Calculated properties

intermetallic Y$_{4}$Ir$_{3}$Ga (Pmm2); r²SCAN; energy above the convex hull 68 meV/atom; E$_{coh}$ per atom 5.91 eV per atom; N(E$_{F}$) 0.59 per eV per atom; γ$_{bare}$ 11.20 mJ/(mol K²); D$_{calc}$ 9.45 g cm⁻³; formation energy per atom including spin-orbit coupling -0.806 eV per atom
YbPd$_{2}$As$_{2}$ (ytterbium palladium arsenide) (I4/mmm); r²SCAN; energy above the convex hull 33 meV/atom; E$_{coh}$ per atom 4.01 eV per atom; N(E$_{F}$) 0.48 per eV per atom; γ$_{bare}$ 5.70 mJ/(mol K²); D$_{calc}$ 9.57 g cm⁻³; formation energy per atom including spin-orbit coupling -0.816 eV per atom
ZrAu2 (P6/mmm); r²SCAN; energy above the convex hull 68 meV/atom; E$_{coh}$ per atom 4.75 eV per atom; N(E$_{F}$) 0.55 per eV per atom; γ$_{bare}$ 3.93 mJ/(mol K²); D$_{calc}$ 14.5 g cm⁻³; formation energy per atom including spin-orbit coupling -0.606 eV per atom
Ag$_{2}$AuF$_{8}$ (silver gold fluoride) (C2/m); r²SCAN; energy above the convex hull 44 meV/atom; E$_{coh}$ per atom 2.66 eV per atom; N(E$_{F}$) 0.20 per eV per atom; γ$_{bare}$ 5.1 mJ/(mol K²); D$_{calc}$ 5.87 g cm⁻³; formation energy per atom including spin-orbit coupling -1.214 eV per atom
SrPdO2 (Cmme); r²SCAN; energy above the convex hull 81 meV/atom; E$_{coh}$ per atom 4.71 eV per atom; N(E$_{F}$) 0.38 per eV per atom; γ$_{bare}$ 3.56 mJ/(mol K²); D$_{calc}$ 6.63 g cm⁻³
Sr$_{2}$Cu$_{4}$BiAs$_{3}$ (strontium copper bismuth arsenide) (P-4m2); r²SCAN; energy above the convex hull 65 meV/atom; E$_{coh}$ per atom 3.53 eV per atom; N(E$_{F}$) 0.26 per eV per atom; γ$_{bare}$ 6.2 mJ/(mol K²); D$_{calc}$ 7.15 g cm⁻³; formation energy per atom including spin-orbit coupling -0.513 eV per atom
intermetallic Y$_{3}$CoNi (C2/m); r²SCAN; energy above the convex hull 42 meV/atom; E$_{coh}$ per atom 4.51 eV per atom; N(E$_{F}$) 0.77 per eV per atom; γ$_{bare}$ 9.10 mJ/(mol K²); D$_{calc}$ 5.58 g cm⁻³
intermetallic Y$_{4}$PtZn (F-43m); r²SCAN; energy above the convex hull 26 meV/atom; E$_{coh}$ per atom 4.55 eV per atom; N(E$_{F}$) 0.80 per eV per atom; γ$_{bare}$ 11.28 mJ/(mol K²); D$_{calc}$ 6.62 g cm⁻³; formation energy per atom including spin-orbit coupling -0.606 eV per atom
Ce3Nd5N8 (R-3m); r²SCAN; energy above the convex hull 2 meV/atom; N(E$_{F}$) 0.49 per eV per atom; γ$_{bare}$ 18.6 mJ/(mol K²); D$_{calc}$ 7.76 g cm⁻³; net moment μ$_{net}$ not counting the neodymium 4f electrons 0.00 μB per formula unit
intermetallic CoCu$_{2}$ (Cmcm); r²SCAN; energy above the convex hull 107 meV/atom; E$_{coh}$ per atom 4.06 eV per atom; N(E$_{F}$) 0.49 per eV per atom; γ$_{bare}$ 3.45 mJ/(mol K²); D$_{calc}$ 9.12 g cm⁻³
Y$_{2}$SnGe (yttrium tin germanide) (P2$_{1}$/m); r²SCAN; energy above the convex hull 16 meV/atom; E$_{coh}$ per atom 4.74 eV per atom; N(E$_{F}$) 0.44 per eV per atom; γ$_{bare}$ 4.20 mJ/(mol K²); D$_{calc}$ 6.09 g cm⁻³; formation energy per atom including spin-orbit coupling -0.900 eV per atom
TiFeCoZn (P-4m2); r²SCAN; energy above the convex hull 181 meV/atom; E$_{coh}$ per atom 3.98 eV per atom; N(E$_{F}$) 0.62 per eV per atom; γ$_{bare}$ 5.88 mJ/(mol K²); D$_{calc}$ 7.48 g cm⁻³